{"compound": "triclinic In6Ga2NAs7", "space_group": "P1, no. 1", "method": "r2SCAN", "excess enthalpy over a mechanical mixture of R3 Ga8NAs7 and R3 In8NAs7 [meV atom⁻¹]": 31.54}